First-principles data

[r2SCAN] tetragonal Hf7ZrO16 (I-4m2): G = 64 GPa, E-modulus = 174 GPa
[HSE06] trigonal VTi2Si2C5 (P3m1), biaxially strained by +3% in the (11-20) plane (remark: doubtful: the cells may be in different spin or electronic states, so their differences needn't come from the stated change): net magnetic moment μ = 0.10 Bohr magnetons per atom
[r2SCAN+rVV10 shifted to the HSE06 gap] orthorhombic C20H30Br2Th (Fmm2): direct absorption edge (α = 1 μm⁻¹) = 4.03 eV, computed absorption threshold measured from the band-gap energy = 0.00 eV, direct absorption edge (α = 10 μm⁻¹) = 4.10 eV, direct optical absorption coefficient α at λ = 589 nm = 0.00 per μm, theoretical maximum power conversion efficiency of a 0.5 μm thick solar cell from direct absorption = 0.0 %
[r2SCAN] Y2GaSi2 (P4/mbm): ΔHf = -0.73 eV/atom
[r2SCAN] tetragonal MgGa2O4 (P4_122): E_above_hull = 0.0 meV/atom, atomisation energy per atom = 5.07 eV/atom, density ρ = 5.35 g cm⁻³ [measured: MgGa2O4 (spinel, Fd-3m): density = 5.298 g/cm³ (X-ray density)]
[r2SCAN+U+rVV10] beta-TiBr3, calculated at 300 K: lattice contribution to the thermal conductivity = 3.7 W/mK, lattice thermal conductivity κl in the absence of isotopic disorder = 3.7 W/mK, lattice thermal conductivity at a grain size of 100 nm = 3.0 W/mK, lattice heat diffusivity = 2.7 mm²/s, isochoric heat capacity Cv = 1.37 MJ/(m³ K), heat-capacity-weighted anharmonic phonon linewidth as a percentage of frequency = 2.8
[r2SCAN] rhombohedral CaPbO3 (R3c): mean atomic volume = 14.2 Å³/atom
[r2SCAN] YSc2MgC (P4/mmm) (remark: metallic, and in good metals electrons carry most of the heat): B/G = 1.33, longitudinal sound velocity = 6.95 km s⁻¹, transverse sound velocity = 4.26 km s⁻¹, mean sound velocity vm = 4.70 km s⁻¹, Debye temperature TD = 505 K, κ_min = 1.1 W/mK
[r2SCAN] CaGeSn (Sn content 26.7%) (Cmcm), random alloy: mean atomic volume = 26.2 Å³/atom
[HSEsol] cubic NiGe (P2_13): lowest q = 0 optical phonon frequency ν_opt (minus sign if imaginary) = 82.23 cm^-1
[r2SCAN] trigonal PbAc3Ga5O14 (P321): mean atomic volume = 14.2 Å³/atom
[r2SCAN+rVV10] monoclinic CeGeI6 (C2/m): average Bader volume per Ce atom = 20.5 Å^3, average Bader volume per Ge atom = 18.9 Å^3, average Bader volume per I atom = 47.5 Å^3
[r2SCAN+rVV10] AgSn2SbTe4 (P2/m): N(EF) with SOC = 0.19 per eV per atom
[r2SCAN] orthorhombic CaIrAs (Cmcm): shortest Ir–As bond length = 2.57 Å, shortest Ca–As bond length = 2.99 Å
[r2SCAN] tetragonal Y2MoO6 (I4_1/acd): electron effective mass = 4.50 m_0
[r2SCAN with HSE06 band edges] BaY2Si2O7F2 (P-1), Ba vacancy, in the growth that favours it most: defect formation energy of the +2 charge state for EF at the valence band edge = 3.94 eV, defect formation energy of the -1 charge state for EF at the valence band edge = 5.26 eV, defect formation energy of the -2 charge state for EF at the valence band edge = 7.26 eV
[HSE06] triclinic C14H20O3 (P-1): computed energy band gap = 5.76 eV
[PBEsol] InAlGa2S6 (Cm): electron effective mass = 0.17 m_0
[r2SCAN] Fe3Se4S2 (Pm): bulk modulus = 132 GPa
[r2SCAN] tetragonal Pd2Ag2Al (I4/mmm): average Bader volume per Pd atom = 19.1 Å^3, average Bader volume per Ag atom = 16.9 Å^3, average Bader volume per Al atom = 5.6 Å^3
[r2SCAN+rVV10] monoclinic Tl2AgSnTe4 (C2): shortest Ag–Te bond length = 2.78 Å, shortest Sn–Te bond length = 2.78 Å, shortest Tl–Te bond length = 3.14 Å
[r2SCAN] orthorhombic Li4Sc2O5 (Cmmm): computed energy band gap = 4.05 eV
[r2SCAN] tetragonal ScHfGa2 (P4/mmm): average Bader volume per Sc atom = 12.4 Å^3, average Bader volume per Hf atom = 16.5 Å^3, average Bader volume per Ga atom = 22.1 Å^3
[r2SCAN with HSE06 band edges] alpha-LiAlSi2O6, silicon vacancy (remark: further charges may be stable): zero-phonon transition energy for electron capture by the q = -3 defect = 3.55 eV, lattice relaxation energy for electron capture by the -3 charge state = 1.50 eV, average vibrational quantum for electron capture by a centre of charge -3 = 85 meV, lower bound on the Huang–Rhys factor S for electron capture in charge state -3 = 17.7, classical energy barrier to non-radiative electron capture by the defect in charge state -3 = 0.70 eV, peak emission energy Eem for electron capture at charge -3 (if radiative) = 2.05 eV
[r2SCAN] rhombohedral Ni3Zn2 (R-3m): unscreened Drude plasma frequency ħω_p = 5.20 eV, smallest eigenvalue of the unscreened plasma frequency tensor = 5.00 eV, lowest plasmon energy = 14.14 eV, plasmonic quality factor −ε1/ε2 at 633 nm = 0.36, solar absorptance of an opaque sample = 39 %, visible light transmittance of a 10 nm film = 32 %
[r2SCAN] orthorhombic Ru3Al2B2 (Cmmm), (1 1 1) surface, terminated by B over Ru: surface formation energy = 1.61 J m-2
[r2SCAN] hexagonal MnNiGe (P63/mmc) (remark: metallic, and in good metals electrons carry most of the heat): B/G = 2.06, longitudinal sound velocity = 5.36 km s⁻¹, transverse sound velocity = 2.91 km s⁻¹, mean sound velocity vm = 3.24 km s⁻¹, Debye temperature TD = 410 K, κ_min = 1.1 W/mK
[vdW-DF-cx] hexagonal CaPt6B2 (P6/mmm) (remark: doubtful: it includes the strain energy of another functional's geometry): ΔHf = -0.52 eV/atom
[r2SCAN+rVV10] rhombohedral GdBrF2 (R-3m): 2p-projected electron count per F site in the occupied bands = 5.5, occupied F 2p band center relative to the valence band maximum = -4.38 eV
[r2SCAN] SrSi–Si (100) interface, with segregated Li: areal energy density of the interface = 0.35 J m-2
[HSE12] tetragonal Ca2TaO4 (I4/mmm), pressurized to 2 GPa: N(E) within ~0.2 eV of EF = 0.225 states/eV per atom
[r2SCAN] tetragonal MgHf2Ir3 (P4/mmm): computed energy band gap = 0.00 eV